1. SrRhIr₂Ga₄ (space group R3̄m): DFT (r2SCAN) imaginary part of the interband dielectric function at 0.5 eV 50, imaginary part of the interband dielectric function at 0.75 eV 36, imaginary part of the interband dielectric function at 1 eV 23, imaginary part of the interband dielectric function at 1.25 eV 17, imaginary part of the interband dielectric function at 1.5 eV 19, imaginary part of the interband dielectric function at 2 eV 21
2. VAu6Cu (space group Pmmm), neutral Au vacancy (site 2 of 4), 32-atom cell: hybrid DFT (HSE06) density of states within about 0.4 eV of the Fermi energy 0.319 states/eV per atom, net μ_spin per cell 0.000 μ_B, maximum spin magnetic moment on a single atom 2.688 μ_B
3. RbYHgTe3 (space group Cmcm): r2SCAN+rVV10 E_above_hull 0.0 meV per atom, E_coh 3.40 eV per atom, mass per unit volume 6.02 g/cm^3, ΔHf (incl. SOC) -1.169 eV per atom
4. KNa2CrH6 (space group P21/c): DFT (r2SCAN) formation energy per atom -0.25 eV per atom
5. KICl₂ (space group R3̄m): hybrid DFT (HSE06) mass per unit volume 2.896 g/cm^3, mean nearest-neighbor separation 2.783 Å, lattice parameter a 6.045 Å, lattice constant c 12.88 Å, ⟨dNN⟩ (K site, 14-fold coordination) 3.818 Å
6. Sn2Ge2SSeTe2 (space group R3m): DFT-PBEsol mass per unit volume 6.105 g/cm^3, mean nearest-neighbor separation 2.857 Å, lattice parameter a 4.149 Å, lattice constant c 41.00 Å, ⟨dNN⟩ (Ge site, 6-fold coordination) 2.884 Å
7. Ca₂(O₂)Br₂ (space group C2/m): r2SCAN+rVV10 geometric thickness of one layer (without vdW radii) 6.08 Å, interlayer spacing in the crystal 9.20 Å, shortest interlayer contact distance d_min 3.88 Å
8. LiNb3Cl8 (space group Cmce): DFT (r2SCAN) C44 15.8 GPa, C55 12.3 GPa, C66 10.8 GPa
9. CdTe (100) (F4̄3m) deposited on InSb (100) (F4̄3m), lattice match 2: r2SCAN+rVV10 (remark: this method missed its lab check) conduction band offset ΔEc (positive if lower in InSb) 0.66 eV
10. Mg3Zr (space group P4/nmm): DFT (r2SCAN) imaginary part of the interband dielectric function at 3 eV 6.5, imaginary part of the interband dielectric function at 5 eV 2.2
11. Pt(NO₃)₂ (space group P2₁/c), at 300 K: r2SCAN+rVV10 κ-weighted median phonon speed 2.2 km s⁻¹
12. Fe₉O₁₄ (space group P2₁/c): r2SCAN+U theoretical smallest direct band-gap energy Eg,dir 0.50 eV
13. KAuSe (space group Cmcm), electrons: r2SCAN + SOC thermopower at 300 K for a doping level of 1e+18 cm⁻³ -463 μV/K, thermopower at 300 K for a doping level of 1e+19 cm⁻³ -270 μV/K, thermopower at 300 K for a doping level of 1e+20 cm⁻³ -109 μV/K, thermopower at 300 K for a doping level of 1e+21 cm⁻³ -46 μV/K
14. AlTi₄N₃ (0001) (P6₃/mmc)/Ge₂Sb₂Te₅ (0001) (P3̄m1): r2SCAN+rVV10 minimum distance across the interface d_min 2.64 Å, interface dipole potential 0.69 eV
15. film of amorphous Y₀.₆Ho₀.₄O₁.₅ on 4H-SiC: r2SCAN with hybrid band edges (remark: a learned potential made the glass; 4f levels left out) valence band offset (VBO, barrier for holes from 4H-SiC into Y₀.₆Ho₀.₄O₁.₅) 2.589 eV
16. MnFe₂ZnN (space group P4/mmm), +1% biaxial strain in the (110) plane: DFT-PBEsol net magnetization 0.77 μB/atom